formula, symmetry, system, theory, bulk modulus B0 [GPa]
monoclinic Au₂Mg₂Cs₂Se₃S, Cm, -, PBEsol, 22
orthorhombic Ga₃ZnPt₂, Pmc2₁, -, r2SCAN, 138
triclinic NaSbTe₂, P1, P1 order with 58% unlike pairs, PET-OMat-S (machine-learned potential), 17
rhombohedral NbCa₃O₆, R3̄, -, r2SCAN, 109
monoclinic Zr₅HfN₆, C2/m, -, r2SCAN, 266
TaNiTe5, Cmcm, -, r²SCAN+rVV10, 37
orthorhombic Ni₂AuCuCo, Pmn2₁, 2 + 2 superlattice, MACE-MPA-0 (machine-learned potential), 159
monoclinic ordered TiGe₀.₅Si₀.₅, P2₁/m, -, r2SCAN, 145
monoclinic BiScCs₂Te₄, P2/m, -, PET-MAD-S 1.6 (machine-learned potential), 28
monoclinic Au₄PtCr₃, P2/m, -, PET-OMat-S (machine-learned potential), 135
orthorhombic LuGeSi, Cmcm, -, HSE06, 84
Ca3La12Ni5N15, P2, -, r2SCAN, 117
Li8CeO6, R-3, -, r2SCAN, 84
tetragonal NbTaAg₆S₈, P4̄m2, -, MACE-MPA-0 (machine-learned potential), 21
LaCuMgSe3, P21/m, -, r2SCAN, 58
cubic Zn₄OS₃, P4̄3m, -, r2SCAN, 91
monoclinic TiCl₃, C2/m, -, r²SCAN+U+rVV10, 17
trigonal Ba₃P₂, P3̄m1, -, PBEsol, 37
orthorhombic Al₅Co₆Ge, Cmmm, -, MACE-MPA-0 (machine-learned potential), 194
Ca2Ge3O8, C2/m, -, r2SCAN, 148
LuCo3B2, P6/mmm, -, r2SCAN, 221
tetragonal SnTi₂Mg, P4/mmm, -, PET-MAD-S 1.6 (machine-learned potential), 90
tetragonal SnGa₃Cu₄Y₂, P4̄m2, -, r2SCAN, 100
tetragonal Al₂CuRuCo, P4mm, 1 + 1 superlattice, PET-OMat-S (machine-learned potential), 168